First-principles data

- orthorhombic perovskite NaMnF3: DFT (LDA) B0 76 GPa
- Y2RuIn8 in P4/mmm: DFT-r2SCAN indium 5p occupation number per atom 1.9, occupied In 5p band centre relative to EF -3.19 eV
- Sc6InGa5 in Immm, neutral scandium on the gallium site (site 2 of 3), 24 atoms/cell: N12 mean density of states in a window of roughly ±0.4 eV centred on EF 0.792 states/eV per atom
- AgNi2IO6 in R3: PET-OMat-S (machine-learned potential) (remark: not the ground state; without LO-TO splitting) maximum zone-center phonon frequency (no LO-TO splitting) 614 cm⁻¹
- SrRhN in P42/mmc: DFT-r2SCAN D(EF) 0.36 per eV per atom
- La2MgSiO6(11-20) in R-3: DFT-r2SCAN (remark: may be polar) γ_surf 2.61 J m⁻²
- Th2Mo2O7 in Fd-3m: r2SCAN+U total magnetic moment per atom 0.00 μB/atom
- CuGeSbTe in R3m, on the lattice of CuGeAsTe: DFT-PBEsol lowest optical phonon frequency at Γ (imaginary shown as negative) 26.19 cm⁻¹
- I41md NbAs(101) on R-3 CaSnF6(01-12): r2SCAN+rVV10 shortest interfacial contact distance 2.19 Å, interface dipole -0.114 eV
- SO3 in P21/c: GW (G₀W₀@r2SCAN) calculated direct band gap 9.58 eV, renormalisation factor Z at the valence-band maximum 0.81, quasiparticle renormalization factor Z at the CBM 0.85
- SrAgPO4 in I-4, constrained to the CaAgPO4 lattice: r2SCAN+D3(BJ) (remark: without LO-TO splitting) maximum zone-center phonon frequency (no LO-TO splitting) 1052 cm⁻¹
- Hg3SbI3 in Pm: PET-OMAD-S (machine-learned potential) (remark: without LO-TO splitting) maximum zone-center phonon frequency (no LO-TO splitting) 177 cm⁻¹
- WCrNi6 in Pmm2, [010] axis strained uniaxially by -1%: DFT-PBEsol distance from Cr to its farthest first-shell neighbor 2.510 Å, strain averaged over the two transverse directions 0.263 %
- Co8N in Fm-3m: DFT-r2SCAN total magnetic moment per atom 1.49 μB/atom
- Ag5Ga in C2/m: DFT-r2SCAN plasma frequency 7.64 eV, rms band velocity at the Fermi level 11.9 ×10⁵ m/s, ρ·λ 10.4 ×10⁻¹⁶ Ω m², minimum plasma frequency 7.33 eV, largest principal plasma frequency 8.13 eV, ρλ product along the best axis 9.34 ×10⁻¹⁶ Ω m²
- Ag(AsF6)F(0 1 1) in Pnma, top layer F, then F, from the bulk band edges: DFT-HSE06 valence band maximum below the vacuum level 11.01 eV
- Bi6PuO12 in R-3: DFT-r2SCAN energy difference between the first and second conduction bands 0.00 eV, valence-band separation Ev1 − Ev2 1.01 eV
- Yb3AuO6 in P-1: DFT-r2SCAN total magnetic moment per atom 0.00 μB/atom
- Pa2AmO7 in R-3m: DFT-r2SCAN heat of formation -3.61 eV per atom
- Ca2LaNbO6 in P21/c, -0.5% uniaxial strain along [001]: DFT-PBEsol V/N 13.7 Å³/atom
- Cu3VO6 in Cmc21: DFT-r2SCAN mean Cu Bader volume 10.6 Å3, mean V Bader volume 7.7 Å3, mean O Bader volume 14.2 Å3
- PrTaO4 in P21/c: DFT-HSE06 (remark: 4f levels left out) calculated electronic band gap 5.22 eV
- AcCuZr2N4 in Cmcm: DFT-r2SCAN average electron effective mass 1.00 m_e
- ZrTiCo2Cu2In2 in P-4m2, -1.6% biaxial strain in the (110) plane: r2SCAN+SOC mean density of states in a window of roughly ±0.2 eV centred on EF 0.887 states/eV per atom, E(ε) − E(0) 3.939 meV atom⁻¹, direction-averaged in-plane stress σip (positive for tension) -2.490 GPa